Computed values

Experimentally, Mg0.5Zn0.5O (alloy) has a band gap of 4.5 eV (film, metastable solid solution). We ran WC on ordered Mg0.5Zn0.5O in P-6m2 and found that its calculated electronic band gap is 1.15 eV.